Calculated properties

Compound, Symmetry, Theory, Result
tetragonal BeCdSn2P4, I-4, r²SCAN, per-axis u_rms of Be at T = 0 K 7.0 pm; per-axis u_rms of Be at room temperature 10.0 pm; per-axis u_rms of P at T = 0 K 4.9 pm; per-axis u_rms of P at room temperature 8.7 pm; per-axis u_rms of Cd at T = 0 K 4.3 pm; per-axis u_rms of Cd at room temperature 10.5 pm
ilmenite ZnSnO3, -, r²SCAN, per-axis u_rms of O at T = 0 K 5.3 pm; per-axis u_rms of O at room temperature 7.6 pm; per-axis u_rms of Zn at T = 0 K 4.2 pm; per-axis u_rms of Zn at room temperature 8.0 pm; per-axis u_rms of Sn at T = 0 K 3.1 pm; per-axis u_rms of Sn at room temperature 6.2 pm